Computed values

formula & space group & method & volume of the unit cell (40 atoms) [Å³] & volume per atom [Å³] \\
\hline
NaIn(CO₃)₂ & C2/c, no. 15 & HSE & 468.8 & 11.72 \\